Calculations on Ca2Ni6SiC [R-3m, #166] with r2SCAN yield a magnetic moment per formula unit of 0.00 μB.

With r2SCAN, we obtain for Ti11Ni4 [P42/mnm] a magnetic moment of 0.00 μB/formula unit.

Calculations on Mn2NbS6 [C2/m, #12] with r2SCAN (remark: the magnetic order is undecided) yield a magnetic moment of 5.24 μB per formula unit.

Calculations on LiCa3 [R-3m, #166] with r²SCAN+rVV10 yield a net moment per formula unit of 0.00 μB.